- zincblende mercury selenide [No. 216]: DFT-PBEsol bulk modulus K 52 GPa; vs expt.: bulk modulus 50 GPa (zincblende)